Crystal	Space group	Theory	Result
Sr2SnSe4	Ama2	r2SCAN+rVV10	m_h* (∥ b) 1.1 mₑ; hole effective mass along the a axis 1.7 mₑ; c-axis hole mass m_h,c 2.4 mₑ
ordered CuGaSe1.5S0.5	C2	DFT (r2SCAN)	hole mass 26° off the ab-plane normal 0.34 mₑ; m_h* (∥ b) 0.85 mₑ; effective mass of holes at 26° to the a-axis 1.5 mₑ
LaCO	C2/m	DFT (r2SCAN)	hole effective mass at 26° from the c axis 0.83 mₑ; hole effective mass at 26° from the normal to the bc plane 5.2 mₑ; m_h* (∥ b) 9.5 mₑ
KH2AsO4	I-42d	DFT (r2SCAN)	ab-plane hole mass 22 mₑ
CsPrS2	P63/mmc	r2SCAN+rVV10	ab-plane hole mass 1.2 mₑ; c-axis hole mass m_h,c 6.2 mₑ
TlAgBiCl6	C2	r2SCAN+rVV10	m*_h (6° off [101]) 1.1 mₑ; m_h* (∥ b) 3.7 mₑ; m*_h (2° off [10−1]) 5.6 mₑ
CsPmTiSe4	P21/m	r2SCAN+rVV10	m_h* (∥ b) 0.43 mₑ; effective mass of holes at 2° to the a-axis 2.2 mₑ; hole mass 2° off the ab-plane normal 7.7 mₑ
C10H12AgAsF6N4	C2/c	r2SCAN+rVV10	hole effective mass along [10−1] 2.5 mₑ; m*_h (7° off [101]) 10 mₑ; m_h* (∥ b) 16 mₑ
MgInGaSe4	I-4	r2SCAN+rVV10	ab-plane hole mass 1.7 mₑ; c-axis hole mass m_h,c 1.5 mₑ
Cs4Na2BiAs	P-6m2	r2SCAN+rVV10	ab-plane hole mass 3.8 mₑ; c-axis hole mass m_h,c 3.6 mₑ
C2H6AlCl3Te	Pbcm	r2SCAN+rVV10	m_h* (∥ b) 1.1 mₑ; hole effective mass along the a axis 5.8 mₑ; c-axis hole mass m_h,c 27 mₑ
Ti3W2O12	Pbcn	DFT (r2SCAN)	c-axis hole mass m_h,c 3.3 mₑ; m_h* (∥ b) 3.3 mₑ; hole effective mass along the a axis 8.2 mₑ
KYTi2O6	C2/c	DFT (r2SCAN)	effective mass of holes at 15° to the a-axis 2.4 mₑ; m_h* (∥ b) 2.6 mₑ; hole mass 15° off the ab-plane normal 4.8 mₑ
AgPd3Cl8	C2/m	r2SCAN+rVV10	m_h* (⊥ bc plane) 1.2 mₑ; m_h* (∥ b) 2.4 mₑ; c-axis hole mass m_h,c 3.3 mₑ
La6NiGe2S14	P3	DFT (r2SCAN)	ab-plane hole mass 3.2 mₑ; c-axis hole mass m_h,c 5.2 mₑ
Ba2Fe7O18	P-1	r2SCAN+U	m*_h (4° off [101]) 0.73 mₑ; m_h* (19° from b*) 1.4 mₑ; m*_h (13° off [1−1−1]) 12 mₑ
C16H16O14U	P-1	r2SCAN+rVV10	effective hole mass along a direction 10 degrees from the crystallographic b axis 0.95 mₑ; hole effective mass at 11° from the normal to the bc plane 4.7 mₑ
Sr2LuCrO6	C2/m	r2SCAN+U	m_h* (∥ b) 3.1 mₑ; hole effective mass at 3° from the normal to the bc plane 4.2 mₑ; hole effective mass at 3° from the c axis 6.2 mₑ
CrUF6	C2/m	r2SCAN+U	hole effective mass at 6° from the normal to the bc plane 2.1 mₑ; m_h* (∥ b) 23 mₑ; hole effective mass at 6° from the c axis 28 mₑ
Cu2Mn(PO4)2	P1	r2SCAN+U	effective mass of holes at 5° to the a-axis 5.8 mₑ; effective hole mass along a direction 16 degrees from the crystallographic b axis 33 mₑ
LiTl2TiCl6	C2/m	r2SCAN+U+rVV10	m_h* (∥ b) 12 mₑ; hole mass 13° off the ab-plane normal 34 mₑ
Cs2CaCrBr6	C2/m	r2SCAN+U+rVV10	hole effective mass along the a axis 2.4 mₑ; m_h* (∥ b) 11 mₑ
FrAg3O2	P-3m1	r2SCAN+rVV10	ab-plane hole mass 0.66 mₑ; c-axis hole mass m_h,c 3.8 mₑ
barium zinc oxysulfide	Cmcm	DFT (r2SCAN)	c-axis hole mass m_h,c 0.43 mₑ; m_h* (∥ b) 1.5 mₑ; hole effective mass along the a axis 2.2 mₑ
Ra2La2MgTi3O12	R-3m	DFT (r2SCAN)	ab-plane hole mass 1.9 mₑ; c-axis hole mass m_h,c 2.8 mₑ
KCuZrS3	Cmcm	DFT (r2SCAN)	hole effective mass along the a axis 0.31 mₑ; c-axis hole mass m_h,c 0.88 mₑ; m_h* (∥ b) 21 mₑ
C17H10F4N2	P-1	r2SCAN+rVV10	m*_h (9° off [110]) 7.5 mₑ; hole mass 9° off the ab-plane normal 28 mₑ
NaHg(SO4)F	C2/c	DFT (r2SCAN)	hole effective mass at 3° from the c axis 1.6 mₑ; m_h* (∥ b) 4.1 mₑ; hole effective mass at 3° from the normal to the bc plane 29 mₑ
indium trichloride	R-3	r2SCAN+rVV10	ab-plane hole mass 6.1 mₑ; c-axis hole mass m_h,c 6.4 mₑ
Bi4SnS7	P-3m1	r2SCAN+rVV10	ab-plane hole mass 1.4 mₑ; c-axis hole mass m_h,c 2.9 mₑ
RbNbF5	C2/c	DFT (r2SCAN)	c-axis hole mass m_h,c 1.5 mₑ
RaCdOTe	P63mc	r2SCAN+rVV10	ab-plane hole mass 0.61 mₑ; c-axis hole mass m_h,c 3.2 mₑ